First-principles data

- Mo<sub>3</sub>VS<sub>2</sub>Se<sub>6</sub> (Pm): PBEsol+DMFT Sommerfeld coefficient 10.42 mJ/(mol K²)
- Y<sub>8</sub>BP<sub>6</sub> (Fm-3m): a learned potential, quasi-harmonic to first order, at constant pressure, on a structure that the potential relaxed and DFT didn't heat capacity at constant pressure at 300 K by a learned potential 342 J/(mol K)
- Cd<sub>7</sub>Te<sub>6</sub>S (R3m): r2SCAN, harmonic first phonon band gap edge ratio from r2SCAN (upper/lower, 1 when there is no gap) 1.18, vibrational zero-point energy at the r²SCAN level 19.8 meV atom⁻¹, harmonic vibrational entropy at 298 K from r2SCAN 655 J/(mol K)
- Sc<sub>2</sub>TiN<sub>3</sub> (P-3m1): r2SCAN, harmonic, at constant volume C<sub>v</sub> (r2SCAN, harmonic, T = 298 K) 110.4 J/(mol K)